Simulation summary

Crystal	System	Method	Remark	Result
amorphous Si0.4N0.4O0.2	F(O) defect	HSE06	this method failed its lab check in oxides; a learned potential made the glass	standard deviation of the (+1/0) charge transition level above the VBM across sites 0.68 eV
amorphous Ti0.3333O0.6667	Mn(Ti) defect	HSE06	this method failed its lab check; a learned potential made the glass	standard deviation of the (0/-1) charge transition level above the VBM across sites 0.23 eV; standard deviation of the (-1/-2) charge transition level above the VBM across sites 0.40 eV